{"compound": "C4H2N2O4", "space_group": "#19", "method": "r2SCAN+rVV10", "energy above hull [meV/atom]": 176, "cohesive energy [eV/atom]": 5.35, "density [g/cm³]": 2.07}
{"compound": "FeRhIr4", "space_group": "Pmmm", "method": "r²SCAN", "bulk modulus [GPa]": 315}
{"compound": "Cs2SeI4", "space_group": "I4/mmm", "system": "-2.4% biaxial strain in the (001) plane", "method": "r²SCAN", "remark": "without LO-TO splitting", "highest zone-center phonon [cm-1]": 141}
{"compound": "Cs2SiSeS2", "space_group": "#12", "method": "r2SCAN+rVV10", "volume [Å³/atom]": 34.1}
{"compound": "Li2MgSbS4", "space_group": "#74", "system": "121Sb Mössbauer spectrum", "method": "r²SCAN", "isomer shift against InSb (Sb) [mm/s]": -3.89, "quadrupole coupling (Sb) [mm/s]": 3.91, "field gradient Vzz (Sb) [×10²¹ V/m²]": -8.91, "field gradient's asymmetry (Sb)": 0.33}
{"compound": "Al8C2S7O", "space_group": "#8", "system": "+0.75% biaxial strain in the (010) plane", "method": "DD-RSH-CAM", "computed band gap [eV]": 3.53}
{"compound": "Ta4GeP", "space_group": "P4/mcc", "method": "r²SCAN", "unscreened plasma energy of free electrons [eV]": 3.36, "least unscreened plasma energy over polarisations [eV]": 3.20, "lowest plasmon [eV]": 21.17, "sunlight absorbed by an opaque piece [%]": 43, "daylight through a 10 nm film [%]": 21, "width of hyperbolic range [eV]": 0.00}
{"compound": "RbAu(IO3)4", "space_group": "C2", "method": "r²SCAN", "electrons per atom (filled shells, Rb 4p)": 6.0, "band centre from the valence band top (filled shells, Rb 4p) [eV]": -7.93, "electrons per atom (filled shells, Au 5d)": 8.8, "band centre from the valence band top (filled shells, Au 5d) [eV]": -3.34, "electrons per atom (filled shells, I 5p)": 2.3, "band centre from the valence band top (filled shells, I 5p) [eV]": -4.81}